Compound; Space group; Functional; Splitting of the top two valence bands [eV]
CuBiP2Se6; No. 163; r2SCAN+rVV10; 0.00
DyTlP2Se6; No. 4; r2SCAN+rVV10; 0.09
Y4Na5Si4O16F; No. 82; r2SCAN meta-GGA; 0.00
SmRbS4; No. 125; r2SCAN+rVV10; 0.74
ZrCu3NaTe4; No. 215; r2SCAN+rVV10; 0.00
C13H8ClNO3; No. 2; r2SCAN+rVV10; 0.07
beta-stannous fluoride; No. 19; r2SCAN meta-GGA; 0.64
C12H8CdCl2N2; No. 15; r2SCAN+rVV10; 0.04
Pb2Mg2Rb3Cs; No. 6; r2SCAN meta-GGA; 0.14
C16H11Cl2NOS; P-1; r2SCAN+rVV10; 0.15
CdLiCsP2O7; No. 26; r2SCAN meta-GGA; 0.00
C9H11Cd2NO13; No. 2; r2SCAN+rVV10; 0.01
C28H26Si2; No. 2; r2SCAN+rVV10; 0.64
Ca8As5I; No. 82; r2SCAN+rVV10; 0.00
C13H10Br2N2O; C2/c; r2SCAN+rVV10; 0.00
BiRbTe2; No. 166; r2SCAN+rVV10; 0.07